Q: What does HSE06 hybrid DFT give for MgMoBr6 (R-3)?
A: The unit cell volume (hexagonal axes, 24 atoms) is 669.2 Å³.

Task: estimate the r2SCAN meta-GGA result for CaMg2Ag2 (I4/mmm).
Answer: unit cell volume 232.6 Å³ and number of atoms in the cell 10

Task: estimate the r2SCAN+D4 result for cinnabar-type HgSe (P3121).
Answer: unit cell volume 160.6 Å³, number of atoms in the cell 6 and volume per atom 26.76 Å³

Task: estimate the GGA-PBE result for Ge11Sn (P3m1).
Answer: unit cell volume (12 atoms) 298.4 Å³